r²SCAN predicts that monoclinic SnTaSe2 (No. 5) has an energy above hull of 101 meV/atom, a cohesive energy of 4.68 eV/atom, a states at Fermi level of 0.35 per eV per atom, an unenhanced Sommerfeld coefficient of 3.28 mJ/(mol K²), a density of 7.92 g/cm³ and a formation energy with spin-orbit coupling of -0.606 eV/atom.

r²SCAN predicts that monoclinic Pd5Ge3 (No. 15) has an energy above hull of 83 meV/atom, a cohesive energy of 4.43 eV/atom, a states at Fermi level of 0.33 per eV per atom, an unenhanced Sommerfeld coefficient of 6.16 mJ/(mol K²) and a density of 10.05 g/cm³.

PBEsol+DMFT predicts that PdNiSb (F-43m) (on the lattice of AuNiSb) has an electronic heat capacity coefficient γ of 6.108 mJ/(mol K²).

r²SCAN gives tetragonal EuCu4P3 (No. 123) an energy above hull of 0.0 meV/atom, a cohesive energy of 4.00 eV/atom, a states at Fermi level of 0.30 per eV per atom, an unenhanced Sommerfeld coefficient of 5.60 mJ/(mol K²) and a density of 6.94 g/cm³.

r²SCAN gives cubic Mg16Al13 (No. 217) an energy above hull of 20 meV/atom, a cohesive energy of 2.55 eV/atom, a states at Fermi level of 0.32 per eV per atom, an unenhanced Sommerfeld coefficient of 22.0 mJ/(mol K²) and a density of 2.16 g/cm³.

r²SCAN gives orthorhombic La2Zn5Al (No. 63) an energy above hull of 23 meV/atom, a cohesive energy of 2.75 eV/atom, a states at Fermi level of 0.54 per eV per atom, an unenhanced Sommerfeld coefficient of 10.16 mJ/(mol K²) and a density of 6.25 g/cm³.

r²SCAN predicts that orthorhombic Sr3Pd3Cu2 (No. 63) has an energy above hull of 64 meV/atom, a cohesive energy of 3.58 eV/atom, a states at Fermi level of 0.42 per eV per atom, an unenhanced Sommerfeld coefficient of 7.84 mJ/(mol K²) and a density of 6.45 g/cm³.

r²SCAN predicts that tetragonal La2MgNi2 (No. 127) has an isochoric heat capacity (50 K) of 65.5 J/(mol K), an isochoric heat capacity (100 K) of 101.5 J/(mol K), an isochoric heat capacity (200 K) of 118.0 J/(mol K), an isochoric heat capacity (298 K) of 121.5 J/(mol K), an isochoric heat capacity (600 K) of 124.0 J/(mol K) and an isochoric heat capacity (1000 K) of 124.5 J/(mol K).